MoMn₃N₄ (Pnma, No. 62) was studied in r2SCAN, where its atomic volume equals 12.9 A^3/atom.

Cd₂Cu₃Si (P4₁32, No. 213) was studied in r2SCAN, where its magnetic moment equals 0.00 μB/atom.

Within r2SCAN, Mn3AsN (I4/mcm) is found to have a Fermi-level density of states of 0.092 per eV per atom.

Within r²SCAN+rVV10, U₂CeCs₃S₆ (C2/m, No. 12) is found to have a magnitude of the spin contribution to the cerium magnetic moment in the presence of SOC of 1.02 μB and a magnitude of the spin contribution to the uranium magnetic moment in the presence of SOC of 2.41 μB.

The (116) surface of RbLiZnS2 (I-4m2) was studied in r²SCAN+rVV10, where its specific surface energy equals 0.55 J/m^2.

Within r2SCAN, Fe5Si3 (P63/mcm) (remark: metallic, and in good metals electrons carry most of the heat) is found to have a K/G of 2.25, a longitudinal sound velocity of 6.59 km/s, a shear sound velocity of 3.48 km/s, a mean sound speed of 3.89 km/s, a Debye temperature of 514 K and a κph,min of 1.5 W/(m K). When it is measured, the Debye temperature is 423 K (calorimetric).

Within r2SCAN, RhSbSe (P213) is found to have a Rh phonon band center of 185 cm⁻¹, a Sb phonon band center of 157 cm⁻¹ and a Se phonon band center of 181 cm⁻¹.

Im-3m Na(100) on Fm-3m ZrN(100) was studied in r²SCAN+rVV10, where its work of separation W_sep equals 0.557 J/m^2, its d_min (film–substrate) equals 2.51 Å and its Φ(Na) − Φ(ZrN) equals 0.534 eV.